Calculated properties

| Crystal | Space group | System | Theory | Remark | Result |
|---|---|---|---|---|---|
| F12 Fr2 K1 V3 | R-3, No. 148 | - | HSE06 | - | calculated lowest direct bandgap 3.33 eV; bandgap calculated with spin–orbit coupling (SOC) 3.33 eV |
| Bi2 Sn2 Te5 | P-3m1, No. 164 | - | rVV10 | - | calculated minimum direct band gap 0.357 eV |
| Pb(111) deposited on Ti$_{2}$N(110) (anti-rutile type) | - | - | r2SCAN+rVV10 | - | ideal work of separation 2.28 J m⁻²; metal–substrate work of adhesion W$_{a}$ (not exceeding 2σ_metal) 0.931 J m⁻²; contact angle (CA) 0 deg; interfacial distance 1.84 angstrom |
| YScSbSe | R3m | - | r2SCAN+rVV10 | - | electric field gradient V$_{zz}$ at Sb -0.57 ×10²¹ V/m²; Sb-site field-gradient asymmetry parameter 0.00; magnitude of C$_{Q}$(Sb) 7.45 MHz; highest Sb NQR frequency 2.23 MHz; electric field gradient V$_{zz}$ at Se -1.97 ×10²¹ V/m²; Se-site field-gradient asymmetry parameter 0.00 |
| Ca2 O6 Rh1 Sn1 | P2$_{1}$/c, No. 14 | - | r²SCAN | - | mean vibrational frequency 337 cm-1; Θ$_{D}$ from the first moment of the phonon DOS 646 K; width of the largest phonon bandgap 46 cm-1; ZPVE 62.7 meV/atom; specific heat at constant volume at 298 K 0.494 J/g·K |
| Fm-3m PaN(111) on I41/amd YPO4(100) | - | - | r2SCAN+rVV10 | this method failed a lab check: work of separation | ideal work of separation 1.32 J m⁻² |
| Cl1 P1 Te1 | P3m1, No. 156 | in the unit cell of TeAsCl | PBEsol+D3 | - | C$_{33}$ 28.03 GPa; C$_{44}$ 17.73 GPa; Poisson's ratio (Voigt–Reuss–Hill average) 0.203 |
| Ag2 Cd1 O4 | I4$_{1}$/a, No. 88 | substitutional yttrium on the cadmium site, assuming phase equilibrium with the bulk decomposition products | r2SCAN with HSE06 band edges | further charges may be stable | formation energy (E$_{F}$ = E$_{g}$/2) -0.88 eV |